Computed values

| compound | space group | theory | conventional cell volume [Å³] | number of atoms in the cell |
|---|---|---|---|---|
| TaW6 | P-1, No. 2 | GFN1-xTB (tight binding) | 117.3 | 7 |